Computed values

Compound & Space group & Functional & Result \\
\hline
AlFe$_{2}$GaMn$_{2}$W$_{2}$ & P-4m2 & r²SCAN with spin–orbit coupling & magnetic anisotropy constant -2.31 MJ/m³; magnetic anisotropy energy -0.38 meV per magnetic atom \\
Al$_{2}$FePt & Fm-3m & r²SCAN with spin–orbit coupling & magnetic anisotropy constant 7.27 MJ/m³; magnetic anisotropy energy 2.4 meV per magnetic atom \\
CrF$_{2}$O$_{8}$P$_{2}$V & P-1 & r²SCAN with spin–orbit coupling & magnetic anisotropy constant 0.028 MJ/m³; magnetic anisotropy energy 0.028 meV per magnetic atom; spin magnetisation 0.21 T \\
MnSe$_{5}$Zn$_{4}$ & I-4 & r²SCAN with spin–orbit coupling & magnetic anisotropy constant 0.015 MJ/m³; magnetic anisotropy energy 0.021 meV per magnetic atom \\
ZnMnO3 & C2/m & r²SCAN with spin–orbit coupling & magnetic anisotropy constant 0.081 MJ/m³; magnetic anisotropy energy 0.026 meV per magnetic atom \\
FeIr$_{6}$Mn & P4/mmm & r²SCAN with spin–orbit coupling & magnetic anisotropy constant -15.1 MJ/m³; magnetic anisotropy energy -5.2 meV per magnetic atom; spin magnetisation 0.09 T \\
B$_{2}$Ca$_{2}$FeRu & P-4m2 & r²SCAN with spin–orbit coupling & magnetic anisotropy constant 0.68 MJ/m³; magnetic anisotropy energy 0.47 meV per magnetic atom; magnetic anisotropy field 8.2 T; magnetic hardness parameter 4.47; spin magnetisation 0.21 T \\
hexagonal BaSe$_{3}$V & - & r²SCAN with spin–orbit coupling & magnetic anisotropy constant -0.66 MJ/m³; magnetic anisotropy energy -0.53 meV per magnetic atom; spin magnetisation 0.09 T \\